First-principles data

RuAl$_2$(001) covered by Ni$_3$S$_2$(21-31) / r2SCAN+rVV10 / minimum distance across the interface d$_{min}$: 2.29 angstrom / interface dipole Δ: 0.851 eV